Calculated properties

ScIn₂S₄ (space group R3̄m, rhombohedral), at the lattice parameters of ScIn₂Se₄; optB88-vdW; density of states within about 0.2 eV of the Fermi level 0.510 states/eV per atom
HfZrCN (space group Pmma, orthorhombic); DFT-PBEsol; density of states within about 0.2 eV of the Fermi level 0.397 states/eV per atom; shear modulus (Hill average) 149.4 GPa; Young's modulus (Hill average) 374.7 GPa; Poisson's ratio (Hill average) 0.254; longitudinal speed of sound in a polycrystal 6.662 km/s; transverse speed of sound in a polycrystal 3.824 km/s
Sc₂TiSe₄ (space group Cmmm, orthorhombic), at the lattice parameters of Sc₂HfSe₄; hybrid DFT (HSE06); density of states within about 0.2 eV of the Fermi level 0.250 states/eV per atom; spin polarisation near the Fermi level 31.43 %; largest spin moment on one atom 1.044 μB
TiNiCuAl (space group P6̄m2, hexagonal); optB88-vdW; density of states within about 0.2 eV of the Fermi level 0.690 states/eV per atom
Ca₂MnO₃ (space group Immm, orthorhombic), at the lattice parameters of Ca₂CuO₃; PBEsol+SOC; density of states within about 0.2 eV of the Fermi level 0.158 states/eV per atom; largest spin moment on one atom 2.997 μB; largest orbital moment on one atom, in size 0.026 μB
Hf₂PtAu (100) (space group P2₁/m, monoclinic), thickness t = 10.2 Å; DFT (LDA) (remark: doubtful); density of states within about 0.2 eV of the Fermi level 0.669 states/eV per atom
Co₂N (space group Pnnm, orthorhombic); HISS (remark: doubtful: it relaxed to a cell whose proportions differ from the given one's by over 8%); density of states within about 0.2 eV of the Fermi level 0.380 states/eV per atom
Co₃Ni₇ (space group Amm2, orthorhombic), uniaxial [100] strain of +1%; rMS-RPBEl; density of states within about 0.2 eV of the Fermi level 0.892 states/eV per atom; spin polarisation near the Fermi level -67.02 %; largest spin moment on one atom 1.871 μB
BaCa₂LaIr (space group P4/mmm, tetragonal), at the lattice parameters of BaCa₂LaNi; MS-B86bl; density of states within about 0.2 eV of the Fermi level 0.812 states/eV per atom
AlIn₂Te₂S₂ (space group Cm, monoclinic); HISS; density of states within about 0.2 eV of the Fermi level 0.229 states/eV per atom
Cu₃In (space group Pm3̄m, cubic), at the lattice parameters of Cu₃Al; DFT (LDA); density of states within about 0.2 eV of the Fermi level 0.246 states/eV per atom; mean Fermi velocity 12.62 10⁵ m/s
BaPtNiAl₅ (100) (space group Imm2, orthorhombic), thickness t = 4.1 Å; DFT (r2SCAN); density of states within about 0.2 eV of the Fermi level 0.479 states/eV per atom
Ta2N (space group P-31m), +2.4% uniaxial strain along [1-100], other dimensions held; r²SCAN+SOC; density of states within about 0.2 eV of the Fermi level 0.345 states/eV per atom; energy relative to the unstrained cell 11.07 meV/atom; uniaxial stress, positive in tension 10.94 GPa
MgMoCl₆ (space group R3̄, rhombohedral); DFT (r2SCAN); density of states within about 0.2 eV of the Fermi level 0.263 states/eV per atom; spin polarisation near the Fermi level 100 %; shear modulus (Hill average) 21.42 GPa; Young's modulus (Hill average) 51.89 GPa; elastic constant C11 51.49 GPa; elastic constant C12 10.48 GPa
δ-NbNi₃, under +2.25% shear between [010] and [100]; DFT (LDA); density of states within about 0.2 eV of the Fermi level 0.646 states/eV per atom
Hf₂Co₂Zn, (010)-oriented slab, ~10 Å thick, indexed on the ordered crystal's axes, outermost Co replaced by Ni; DFT (r2SCAN); density of states within about 0.2 eV of the Fermi level 0.754 states/eV per atom
Co₂Ag (101̄0) (space group P3̄m1, trigonal), thickness t = 6.8 Å; hybrid DFT (HSE06) (remark: doubtful: the cells may be in different spin or electronic states, so their differences needn't come from the stated change); density of states within about 0.2 eV of the Fermi level 0.305 states/eV per atom; spin polarisation near the Fermi level -29.91 %; largest spin moment on one atom 2.166 μB
YZn₂Al (space group Amm2, orthorhombic); r²SCAN+SOC; density of states within about 0.2 eV of the Fermi level 0.317 states/eV per atom
bcc Na (111), thickness t = 9.6 Å; WC; density of states within about 0.2 eV of the Fermi level 0.560 states/eV per atom
ThFe2Ge2 (space group I4/mmm), (101) surface, 7.5 Å film; HSE03 (remark: doubtful: the cells may differ in a second way, such as a distortion that only some of them made, so their differences needn't come from the stated change); density of states within about 0.2 eV of the Fermi level 0.493 states/eV per atom
Ti₄Ir₂Co (0001) (space group R3̄m, rhombohedral), thickness t = 13.8 Å; vdW-DF2; density of states within about 0.2 eV of the Fermi level 0.868 states/eV per atom; spin polarisation near the Fermi level 32.59 %; largest spin moment on one atom 0.796 μB
Ba₂CuN₂ (space group I4/mmm, tetragonal); DFT (r2SCAN); density of states within about 0.2 eV of the Fermi level 0.730 states/eV per atom
MnNi2Co3 (space group C2/m); DFT-PBEsol; density of states within about 0.2 eV of the Fermi level 1.646 states/eV per atom; spin polarisation near the Fermi level -12.44 %; largest spin moment on one atom 2.112 μB
phi-AgIn₂ (space group I4/mcm, tetragonal), uniaxial [001] strain of +1.5%; DFT (r2SCAN); density of states within about 0.2 eV of the Fermi level 0.374 states/eV per atom
PtRh3 (space group Cmmm); OFR2; density of states within about 0.2 eV of the Fermi level 1.475 states/eV per atom; mean Fermi velocity 4.118 10⁵ m/s
IrMn₈ (space group I4/mmm, tetragonal), at the lattice parameters of IrNi₈; DFT (r2SCAN) (remark: doubtful: two programs disagree under PBEsol); density of states within about 0.2 eV of the Fermi level 1.381 states/eV per atom
Pd₂Ge (space group P6₃/mmc, hexagonal); rSCAN; density of states within about 0.2 eV of the Fermi level 0.487 states/eV per atom
TiAgAl (space group P6₃/mmc, hexagonal); hybrid DFT (HSE06); density of states within about 0.2 eV of the Fermi level 0.674 states/eV per atom; shear modulus (Hill average) 63.58 GPa; Young's modulus (Hill average) 162.0 GPa; elastic constant C11 232.2 GPa; elastic constant C12 81.51 GPa; elastic constant C13 64.68 GPa
TiMo₂TaSi₄ (space group Pmm2, orthorhombic), uniaxial [010] strain of -3%; hybrid DFT (HSE06); density of states within about 0.2 eV of the Fermi level 0.367 states/eV per atom; energy relative to the unstrained cell 9.501 meV/atom; uniaxial stress, positive in tension -5.808 GPa
CaPdAu (space group Imma, orthorhombic); optPBE-vdW; density of states within about 0.2 eV of the Fermi level 0.320 states/eV per atom
TiPdPt₆ (space group C2/m, monoclinic); MS-B86bl; density of states within about 0.2 eV of the Fermi level 1.016 states/eV per atom
Ca₃Zn₂As₄ (space group C2/m, monoclinic); MS-B86bl; density of states within about 0.2 eV of the Fermi level 0.111 states/eV per atom